thallium antimony ditelluride (R3m) | PET-OMat-S (machine-learned potential) | cell volume (hexagonal axes) 423.5 Å³ | number of atoms in the cell 12
InCu6Ge (Pmm2) | r2SCAN meta-GGA | cell volume 104.6 Å³ | number of formula units Z 1
C14 YMg2 (P63/mmc) | r2SCAN meta-GGA | cell volume (12 atoms) 312.8 Å³
Sc3In2Al (P4/mmm) | MACE-MPA-0 (machine-learned potential) | cell volume 130.3 Å³ | number of formula units Z 1
SnBaO2 (Pmmn) | DFT-LDA | cell volume 180.0 Å³ | number of formula units Z 2
Ta3SrO4 (I4/mcm) | r2SCAN meta-GGA | cell volume 456.3 Å³ | number of atoms in the cell 32
SnCs2Cl5Br (I4mm) | r2SCAN meta-GGA | cell volume (18 atoms) 592.0 Å³ | volume per atom 32.89 Å³
VTi2O4 (C2/c) | r2SCAN+U | cell volume 315.3 Å³ | number of formula units Z 4
WZnRa2O6 (Fm-3m) | DFT-LDA | cell volume 533.5 Å³ | number of formula units Z 4 | volume per atom 13.34 Å³
Sn2Cu3Co3 (R-3m) | DFT (PBEsol) | cell volume (hexagonal axes, 24 atoms) 314.7 Å³
Sr4H5F3 (P-43m) | r2SCAN meta-GGA | cell volume 197.6 Å³ | number of formula units Z 1
frankdicksonite (barium difluoride) | r2SCAN meta-GGA | cell volume 237.7 Å³ | number of formula units Z 4
IrPd5As (P4/mmm) | SevenNet-0 (machine-learned potential) | cell volume 111.7 Å³ | number of atoms in the cell 7
Cd2CO6Se (P21/m) | r2SCAN meta-GGA | cell volume (20 atoms) 255.6 Å³
strontium hafnium sulfide (P3m1) | r2SCAN meta-GGA | cell volume 117.2 Å³ | number of formula units Z 1
Li4Sc3PuS8 (R-3m) | r2SCAN meta-GGA | cell volume (hexagonal axes, Z = 3) 903.4 Å³